formula & space group & theory & result \\
\hline
monoclinic Ba$_3$Au$_4$Cu$_2$ & C2/m & HSE12s & density of states within about 0.4 eV of the Fermi level 0.337 states/eV per atom \\
Gd2RuGa6 & Fm-3m & r2SCAN & states at the Fermi level per eV per atom of its element (Gd 5d) 0.59; states at the Fermi level per eV per atom of its element (Gd 4f) 0.056; states at the Fermi level per eV per atom of its element (Ru 4d) 1.55; states at the Fermi level per eV per atom of its element (Ga 4s) 0.039; states at the Fermi level per eV per atom of its element (Ga 4p) 0.26 \\
Ge & P-4m2 & r2SCAN+rVV10 & net magnetic moment 0.0 μB per atom \\
orthorhombic Ra$_2$La$_4$CuPtO$_{10}$ & Cmmm & r2SCAN & mean electron effective mass 31.00 electron masses \\